{"formula": "RbTaB2O6", "sg": "Cm, no. 8", "xc": "DFT-r2SCAN", "total spin moment per formula unit [μB]": 0.00}
{"formula": "TbIG (Tb3Fe5O12)", "sg": "Ia-3d, no. 230", "xc": "r2SCAN+U", "remark": "4f moments left out", "total spin moment per formula unit [μB]": 5.0}